Computed values

- CoPt5P [P4/mmm]: r2SCAN conventional cell volume 104.2 Å³, number of atoms in the cell 7, volume per atom 14.89 Å³
- TiMoBe4 [F-43m]: PBEsol volume of the unit cell 250.3 Å³, number of atoms in the cell 24
- trigonal Mo₃O₅ [P3̄, no. 147]: r²SCAN+U unit-cell volume 561.1 Å³, number of atoms in the cell 48
- PtAuIn3Al [P4/nmm]: r2SCAN unit cell volume 256.8 Å³, number of formula units Z 2